Simulation summary

We ran r2SCAN meta-GGA on trigonal Zr3TaGa2C2 [P-3m1, trigonal] and found that its unit-cell volume (Z = 2) is 259.1 Å³.

When cubic lanthanum indium oxide [Pm-3m, cubic] is calculated with r2SCAN meta-GGA, the unit-cell volume is 70.70 Å³, the number of atoms in the cell is 5 and the volume per atom is 14.14 Å³.

We ran DFT (PBEsol) on tetragonal TiVN2 [P4/mmm, tetragonal] and found that its unit-cell volume is 35.47 Å³, its number of atoms in the cell is 4 and its volume per atom is 8.868 Å³.

When trigonal BaSrAl4O8 [P-31m, trigonal] is calculated with SevenNet-l3i5 (machine-learned potential), the unit-cell volume is 196.2 Å³, the number of formula units Z is 1 and the volume per atom is 14.01 Å³.

We ran HISS on orthorhombic CuAgGa4As2S4 [C222, orthorhombic] and found that its unit-cell volume (24 atoms) is 501.2 Å³.

We ran HSE06 hybrid DFT on orthorhombic In4AuSb5 [Imm2, orthorhombic] and found that its unit-cell volume (20 atoms) is 676.6 Å³.

When orthorhombic V3Ru5 [Pbam, orthorhombic] is calculated with r2SCAN meta-GGA, the unit-cell volume (16 atoms) is 215.2 Å³.

When hexagonal LaGeAl [P63/mmc, hexagonal] is calculated with vdW-DF-cx, the unit-cell volume is 139.7 Å³ and the number of atoms in the cell is 6.

We ran HSE06 hybrid DFT on Al3BN2P2 [Cm] and found that its unit-cell volume is 208.6 Å³, its number of atoms in the cell is 16 and its volume per atom is 13.04 Å³.

When monoclinic Hf4In5Ga2 [P2/m, monoclinic] is calculated with r2SCAN meta-GGA, the unit-cell volume is 227.0 Å³ and the number of atoms in the cell is 11.

We ran HSE06 hybrid DFT on orthorhombic Cs2TlAs [Amm2, orthorhombic] and found that its unit-cell volume (Z = 2) is 360.1 Å³.

When rhombohedral UB2C [R-3m, rhombohedral] is calculated with r2SCAN meta-GGA, the unit-cell volume (hexagonal axes, Z = 9) is 406.1 Å³ and the volume per atom is 11.28 Å³.

When monoclinic CdHg11S12 [Pm, monoclinic] is calculated with DFT (PBEsol), the unit-cell volume (24 atoms) is 611.6 Å³.

We ran r2SCAN meta-GGA on antiperovskite Sc3AlC [Pm-3m] and found that its unit-cell volume (Z = 1) is 91.25 Å³ and its volume per atom is 18.25 Å³.

We ran PET-OMat-S (machine-learned potential) on orthorhombic VCoSi [Pnma, orthorhombic] and found that its unit-cell volume (12 atoms) is 144.8 Å³.

When cubic Cs10CaSn12 [I-43m, cubic] is calculated with r2SCAN meta-GGA, the unit-cell volume is 2089 Å³ and the number of formula units Z is 2.

When orthorhombic Ho2Ni2Pb [Cmmm, orthorhombic] is calculated with r2SCAN meta-GGA, the unit-cell volume (Z = 2) is 203.3 Å³.

When orthorhombic Ba3GeO [Pnma, orthorhombic] is calculated with r2SCAN+rVV10, the unit-cell volume is 609.6 Å³, the number of formula units Z is 4 and the volume per atom is 30.48 Å³.

We ran PET-OMat-S (machine-learned potential) on delafossite PrCuO2 and found that its unit-cell volume (hexagonal axes) is 214.1 Å³ and its number of formula units Z is 3.

When orthorhombic Cd4MgTe5 [Imm2, orthorhombic] is calculated with r2SCAN meta-GGA, the unit-cell volume is 698.9 Å³ and the number of formula units Z is 2.

When hexagonal CsScCl3 [P63/mmc, hexagonal] is calculated with r2SCAN+rVV10, the unit-cell volume is 277.6 Å³, the number of formula units Z is 2 and the volume per atom is 27.76 Å³.

When orthorhombic Ce2PaO6 [Immm, orthorhombic] is calculated with r2SCAN meta-GGA, the unit-cell volume (Z = 2) is 245.0 Å³ and the volume per atom is 13.61 Å³.

When monoclinic Y6Co3PdAu2C3 [C2/m, monoclinic] is calculated with r2SCAN meta-GGA, the unit-cell volume (30 atoms) is 537.1 Å³ and the volume per atom is 17.90 Å³.

We ran DFT-LDA on trigonal NaTi3Se6 [P-3m1, trigonal] and found that its unit-cell volume (10 atoms) is 202.5 Å³.

We ran revTPSS on cubic trimanganese silicide [Fm-3m, cubic] and found that its unit-cell volume is 174.6 Å³, its number of atoms in the cell is 16 and its volume per atom is 10.91 Å³.

We ran SevenNet-l3i5 (machine-learned potential) on Ti2CuAl [Pmmm] and found that its unit-cell volume is 60.53 Å³ and its number of formula units Z is 1.

We ran r2SCAN+rVV10 on orthorhombic InRh3Te2S3 [Pca21, orthorhombic] and found that its unit-cell volume is 668.5 Å³ and its number of formula units Z is 4.

When rhombohedral GeP2S6 [R3, rhombohedral] is calculated with r2SCAN+rVV10, the unit-cell volume (hexagonal axes) is 573.5 Å³, the number of atoms in the cell is 27 and the volume per atom is 21.24 Å³.

When tetragonal Mg3Pt17Ga4 [I4/mmm, tetragonal] is calculated with r2SCAN meta-GGA, the unit-cell volume (48 atoms) is 721.4 Å³.

We ran r2SCAN meta-GGA on Hf6FePb2 [P-62m] and found that its unit-cell volume (Z = 1) is 191.3 Å³.

We ran r2SCAN meta-GGA on orthorhombic Ca2Zn4AlGa3 [C222, orthorhombic] and found that its unit-cell volume (20 atoms) is 375.9 Å³.

When rhombohedral NaUS4 [R-3m, rhombohedral] is calculated with MS-PBEl, the unit-cell volume (hexagonal axes) is 429.8 Å³, the number of formula units Z is 3 and the volume per atom is 23.88 Å³.